potassium zinc cobalt hydride KZnCoH6 in P312, trigonal; PET-OMat-S (machine-learned potential); cell volume (Z = 1) 98.41 Å³
Hg8Zn3MnTe12 in P1; r2SCAN+rVV10; volume of the conventional unit cell (Z = 1) 781.4 Å³; volume per atom 32.56 Å³
half-Heusler ZrRhSb; DFT-PBEsol; volume of the conventional unit cell (Z = 4) 244.2 Å³; volume per atom 20.35 Å³
V-Fe-Ru compound V5Fe4Ru in P4/mmm, tetragonal; DFT-r2SCAN; unit cell volume (Z = 1) 127.4 Å³
Hf-In-Al compound Hf4InAl in P-6m2, hexagonal; DFT-PBEsol; cell volume 121.1 Å³; number of formula units Z 1
Mn-Ga compound Mn2Ga in I4/mmm, tetragonal; DFT-r2SCAN; cell volume V 87.06 Å³; number of formula units Z 2
fcc Au; DFT (LDA); conventional cell volume 66.13 Å³; number of atoms in the cell 4
InSb2S4Cl in C2/m, monoclinic; r2SCAN+rVV10; cell volume V 778.6 Å³; number of atoms in the cell 32
neodymium iron aluminum oxide Nd2FeAlO6 in P2_1/m, monoclinic; r2SCAN+U; volume of the unit cell 226.8 Å³; number of formula units Z 2
AlB2-type YB2; DFT-PBEsol; unit-cell volume 35.47 Å³; number of atoms in the cell 3
Ca-Ni-Pt compound Ca2Ni3Pt in R-3m, rhombohedral; DFT-r2SCAN; unit cell volume (hexagonal axes) 286.9 Å³; number of atoms in the cell 18; volume per atom 15.94 Å³
ScMgSn2 in P4/mmm; DFT-r2SCAN; conventional cell volume 90.68 Å³; number of atoms in the cell 4
indium gallium selenide InGaSe2 in I222, orthorhombic; DFT-PBEsol; cell volume V 388.7 Å³; number of atoms in the cell 16
CaSnO3 in R3c; rigid-ion Morse (force field); cell volume V (hexagonal axes, Z = 6) 377.5 Å³
lanthanum titanium indium nitride La5TiIn2N2 in I4/mmm, tetragonal; WC; cell volume V 484.7 Å³; number of formula units Z 2; volume per atom 24.23 Å³
TaGeAs in I4mm, tetragonal; DFT-PBEsol; volume of the unit cell (6 atoms) 96.16 Å³